Simulation summary

Q: What does HSE06 give for Ti6C (P-31m)?
A: The lowest q = 0 optical phonon frequency ν_opt (minus sign if imaginary) is 153.6 cm^-1.

Task: estimate the r2SCAN result for neutral Ti on the Mo site in MoTi5C4Si2 (P3m1) (48-atom host supercell, chemical potentials taken from the elemental phases) (remark: doubtful).
Answer: formation energy E_f -1.3 eV

Task: estimate the r2SCAN+U+rVV10 result for CoMgRbCl5 (C2/c).
Answer: nearest-neighbour bond length d(Co–Cl) 2.28 Å, nearest-neighbour bond length d(Mg–Cl) 2.39 Å and nearest-neighbour bond length d(Rb–Cl) 3.17 Å

Task: estimate the r2SCAN+U result for TaMnLi3O6 (C2).
Answer: E above hull 54 meV atom⁻¹, calculated density 5.43 g/cm³ and formation energy per atom including spin-orbit coupling -2.524 eV atom⁻¹